Simulation summary

* Ti4AuSiN2 (space group P-6m2): r²SCAN modulus of rigidity (G) 94.2 GPa, Young's modulus (Y) 243 GPa, Poisson's ratio ν 0.29, density ρ 7.21 g/cm3, modulus of hydrostatic compression 191 GPa, elastic anisotropy index Aᵁ 0.06
* LiHgI3 (space group Cmc2_1): r²SCAN+rVV10 modulus of rigidity (G) 6 GPa, Young's modulus (Y) 17 GPa
* ScTa3Mn8 (space group Cm): r²SCAN modulus of rigidity (G) 94.3 GPa, Young's modulus (Y) 212 GPa, Poisson's ratio ν 0.12, density ρ 9.66 g/cm3, modulus of hydrostatic compression 93.9 GPa, elastic anisotropy index Aᵁ 0.05
* MgNiGa6 (space group R-3m): r²SCAN modulus of rigidity (G) 26.3 GPa, Young's modulus (Y) 70.0 GPa, Poisson's ratio ν 0.33, density ρ 5.87 g/cm3, modulus of hydrostatic compression 66.5 GPa, elastic anisotropy index Aᵁ 1.6
* MnRhIr6 (space group P4/mmm): r²SCAN modulus of rigidity (G) 190 GPa, Young's modulus (Y) 474 GPa, Poisson's ratio ν 0.25, density ρ 19.4 g/cm3, modulus of hydrostatic compression 313 GPa, elastic anisotropy index Aᵁ 0.24
* SrAgAl (space group P2_1/c): r²SCAN modulus of rigidity (G) 16.9 GPa, Young's modulus (Y) 44.7 GPa, Poisson's ratio ν 0.32, density ρ 4.77 g/cm3, modulus of hydrostatic compression 41.5 GPa, elastic anisotropy index Aᵁ 1.2
* TiTc2Si (space group Fm-3m): r²SCAN modulus of rigidity (G) 93 GPa, Young's modulus (Y) 248 GPa
* Sr3AsBrCl2 (space group P4/mmm): r²SCAN+rVV10 modulus of rigidity (G) 22.9 GPa, Young's modulus (Y) 56.5 GPa, Poisson's ratio ν 0.24, density ρ 3.56 g/cm3, modulus of hydrostatic compression 35.6 GPa, elastic anisotropy index Aᵁ 1.2
* Y5Sc (space group Amm2): r²SCAN modulus of rigidity (G) 28.4 GPa, Young's modulus (Y) 69.8 GPa, Poisson's ratio ν 0.23, density ρ 4.20 g/cm3, modulus of hydrostatic compression 42.7 GPa, elastic anisotropy index Aᵁ 0.05
* CaYIr6B4 (space group Pmmm): r²SCAN modulus of rigidity (G) 142 GPa, Young's modulus (Y) 359 GPa, Poisson's ratio ν 0.26, density ρ 13.8 g/cm3, modulus of hydrostatic compression 252 GPa, elastic anisotropy index Aᵁ 0.00
* ZnInF6 (space group R-3): r²SCAN modulus of rigidity (G) 24.1 GPa, Young's modulus (Y) 55.8 GPa, Poisson's ratio ν 0.16, density ρ 4.67 g/cm3, modulus of hydrostatic compression 22.5 GPa, elastic anisotropy index Aᵁ 4.5
* La3Pd4As4 (space group Immm): r²SCAN modulus of rigidity (G) 44.8 GPa, Young's modulus (Y) 117 GPa, Poisson's ratio ν 0.31, density ρ 8.11 g/cm3, modulus of hydrostatic compression 100 GPa, elastic anisotropy index Aᵁ 0.17
* Ag3GeS4 (space group I-42m): r²SCAN modulus of rigidity (G) 13.5 GPa, Young's modulus (Y) 37.9 GPa, Poisson's ratio ν 0.40, density ρ 4.87 g/cm3, modulus of hydrostatic compression 62.6 GPa, elastic anisotropy index Aᵁ 1.4
* K2Tl2IrO6 (space group C2/m): r²SCAN modulus of rigidity (G) 31.4 GPa, Young's modulus (Y) 81.3 GPa, Poisson's ratio ν 0.29, density ρ 7.22 g/cm3, modulus of hydrostatic compression 60.3 GPa, elastic anisotropy index Aᵁ 1.6
* Zr3Ta3N (space group Fd-3m): r²SCAN modulus of rigidity (G) 56 GPa, Young's modulus (Y) 150 GPa
* Mn(AsF6)2 (space group R-3): r²SCAN+U+rVV10 modulus of rigidity (G) 14 GPa, Young's modulus (Y) 35 GPa